DFT results

Within r²SCAN, orthorhombic PtIrFeV in Pmmm is found to have a V-site Vzz of 0.20 ×10²¹ V/m², a V quadrupolar coupling magnitude of 0.245 MHz, a highest nuclear quadrupole resonance frequency of vanadium of 0.052 MHz and a Fe-site Vzz of -1.58 ×10²¹ V/m².
When LaAlO3 (phase not stated) is measured, the electronic permittivity is 4 and the refractive index is 4.98 (at 299792 nm, at 1 THz). cubic lanthanum aluminate in Pm-3m was studied in r²SCAN, where its average ε∞ equals 4.451, its zero-frequency electronic refractive index (directional average) equals 2.110 and its optical anisotropy Δn (ne − no) equals 0.000.
B33 NiHf was studied in r²SCAN, where its plasma frequency ωp equals 3.9 eV, its root-mean-square Fermi velocity equals 0.42 ×10⁶ m/s, its DOS at EF summed over both spin channels equals 0.53 per eV per atom, its electron–phonon mass-enhancement parameter λ equals 0.37, its transport electron-phonon coupling constant equals 0.35 and its phonon energy ħω where cumulative λtr(ω) reaches λtr/2 equals 12 meV.
Within HSE06 + SOC, valence-band holes in monoclinic Bi4CaO9 in P2/c is found to have a thermoelectric power (TEP) at 600 K with doping of 1e+18 per cubic centimetre of 732 μV/K, a thermoelectric power (TEP) at 600 K with doping of 1e+19 per cubic centimetre of 534 μV/K, a thermoelectric power (TEP) at 600 K with doping of 1e+20 per cubic centimetre of 337 μV/K and a thermoelectric power (TEP) at 600 K with doping of 1e+21 per cubic centimetre of 150 μV/K.
Within r²SCAN, monoclinic Mg3Ba2F10 in C2/m (temp. 300 K) is found to have a cubic anharmonic force as a percentage of the harmonic force at classical thermal displacements of 19, a four-phonon scattering as a percentage of all scattering of heat-carrying phonons of 19 and a 100 × κC/(κP + κC) of 41.
Within r²SCAN+U, hematophanite-type Fe3Pb4O8Br is found to have an E_f of -1.47 eV atom⁻¹.
Within r²SCAN+U, tetragonal MnNiZnO4 in P4_122 is found to have a volume per atom of 10.1 Å3/atom.
The (10-11) face of hexagonal Ca10V3O24P3F2 in P-6 (O termination above half a layer of Ca, O, O and CaVO and, on the other side, O termination above half a layer of Ca, O, O and CaOP) was studied in r²SCAN, where its average surface energy of the two slab faces equals 0.84 J m⁻², its occupied surface-state energy relative to the VBM equals 0.42 eV, its depth of empty surface states below the conduction band minimum equals 0.24 eV and its azimuthally averaged mean surface stress (tensile > 0) equals 0.1 N/m.
Within r²SCAN, hexagonal SnY3N2 in P6_3/mmc is found to have a DOS at the Fermi level of 0.20 per eV per atom.
Within r²SCAN+U, rhombohedral TiSrO2 in R-3 is found to have a largest atom-resolved magnetic moment of 0.89 μ_B and a volume magnetization μ0M of 0.00 T.
Within HSE12s+SOC, rhombohedral Hf3S in R-3c is found to have a calculated bandgap of 0.00 eV.
the cubic SrF2(111)/monoclinic Bi2Se3O10(100) interface was studied in r²SCAN+rVV10, where its work per unit area to separate the interface into two free surfaces equals 0.462 J m⁻², its shortest interatomic distance across the interface equals 2.05 angstrom and its interface dipole equals -0.860 eV.
orthorhombic GaMg2Sr in Cmcm was studied in r²SCAN, where its Drude plasma frequency equals 3.58 eV, its rms Fermi velocity ⟨v_F²⟩^(1/2) equals 5.13 ×10⁵ m/s, its λ × ρ0 equals 21.2 ×10⁻¹⁶ Ω m², its minimum plasma frequency equals 3.13 eV, its largest principal value of ωp equals 3.93 eV and its ρ × λ (best axis) equals 19.0 ×10⁻¹⁶ Ω m².
CoFeAlO4 in P4122 was studied in r²SCAN+U, where its linear pressure coefficient of Eg equals -12.8 meV/GPa, its calculated derivative of the band gap with respect to ln V equals 2.52 eV, its calculated V(∂Eg^dir/∂V) equals 1.39 eV, its d ln M/d ln V equals 0.13 and its bulk modulus B equals 197 GPa.
Within r²SCAN+rVV10, monoclinic SnCu2Te2 in C2/c is found to have a hole effective mass at 8° from the c axis of 0.048 m₀, an effective hole mass along a direction tilted 8° from the normal to the b–c plane of 0.31 m₀ and a b-axis hole effective mass of 0.73 m₀.
As_Se (site 2 of 2) in triclinic W4TaS8Se2 in P1 (on 1 of 4 sublattice sites) was studied in DFT-LDA (remark: doubtful: the average over energy may be far from the value at the Fermi level itself, and can even change the other way), where its electronic DOS in a window of about ±0.4 eV centered on the Fermi energy equals 0.323 states/eV per atom.
Within r²SCAN, rhombohedral TiHfC2 in R-3m is found to have a magnetization M of 0.00 Bohr magnetons per atom.
Within r²SCAN, Ba2Au2Al6Si3 in I4mm is found to have a calculated band gap with SOC of 0.00 eV.
tetragonal IrCoTi2 in P4/mmm was studied in r²SCAN, where its DOS(EF) (with SOC) equals 0.49 per eV per atom and its cohesive energy including spin-orbit coupling equals 5.78 eV atom⁻¹.
monoclinic Al4Zn2Sc3 in C2/m was studied in r²SCAN, where its volume per atom equals 17.9 Å3/atom.
Rb2LuScS4 in P-3m1 (at 300 K) was studied in r²SCAN+rVV10, where its lattice contribution to the thermal conductivity along a within one grain of size 100 nm equals 3.8 W/m·K, its single-grain lattice thermal conductivity κl (b axis, 100 nm grain) equals 3.8 W/m·K and its grain-interior phonon thermal conductivity parallel to c at 100 nm grain size equals 1.3 W/m·K.
monoclinic AlVO3 in P2_1/m was studied in r²SCAN+D3(BJ) (remark: not the ground state), where its E_f equals -2.86 eV atom⁻¹.
monoclinic Bi2CuS4 in C2/m was studied in GGA-PBEsol, where its volume per atom equals 21.5 Å3/atom.
Measurements on Cu2Sb (P4/nmm) find a formation enthalpy of -2.75 kcal/mol. rhombohedral Cu2Sb (dicopper antimonide) in R3m (NSP calculation) was studied in r²SCAN+rVV10, where its E_f equals 0.04 eV atom⁻¹.
monoclinic Ba3N2 (barium nitride) in C2/m was studied in r²SCAN, where its calculated bandgap equals 0.00 eV.
BaCaP2 in P-6m2 was studied in MACE-MPA-0 (machine-learned potential), where its Hill shear modulus equals 27.74 GPa, its VRH-averaged elastic modulus E equals 69.67 GPa, its elastic stiffness constant C11 equals 90.29 GPa, its elastic stiffness constant C12 equals 46.14 GPa, its elastic stiffness constant C13 equals 17.45 GPa and its elastic stiffness constant C33 equals 88.83 GPa.
monoclinic MnLaBaN4 in P2_1/m was studied in r²SCAN, where its Ba-site Vzz equals 6.37 ×10²¹ V/m², its (Vxx − Vyy)/Vzz at the Ba site equals 0.36, its Ba quadrupolar coupling magnitude equals 36.3 MHz, its highest nuclear quadrupole resonance frequency of barium equals 18.6 MHz, its La-site Vzz equals 10.6 ×10²¹ V/m² and its (Vxx − Vyy)/Vzz at the La site equals 0.86.
Within r²SCAN, trigonal LaCuS2O8 in P-3m1 is found to have a hull distance of 87 meV/atom, a cohesive energy per atom of 4.91 eV atom⁻¹ and a ρ of 4.01 g/cc.
Within r²SCAN, BaRuO4Cl in P-1 is found to have a conduction-band effective mass of 6.90 m₀.
monoclinic Cu2LaAs2O4Se2 in C2/m was studied in r²SCAN, where its La-site Vzz equals 3.48 ×10²¹ V/m², its (Vxx − Vyy)/Vzz at the La site equals 0.89, its La quadrupolar coupling magnitude equals 17.3 MHz, its highest nuclear quadrupole resonance frequency of lanthanum equals 3.39 MHz, its Cu-site Vzz equals 2.78 ×10²¹ V/m² and its (Vxx − Vyy)/Vzz at the Cu site equals 0.22.
Ti4Co3Ni in R-3m was studied in r²SCAN (remark: metallic, and in good metals electrons carry most of the heat), where its bulk modulus divided by modulus of rigidity equals 2.12, its longitudinal wave velocity equals 6.26 km/s, its transverse speed of sound equals 3.37 km/s, its average acoustic velocity equals 3.76 km/s, its TD equals 472 K and its theoretical minimum κL equals 1.3 W/m·K.
Within r²SCAN, the (100) face of rocksalt neodymium phosphide (NdP termination above NdP) is found to have a work function of 3.86 eV.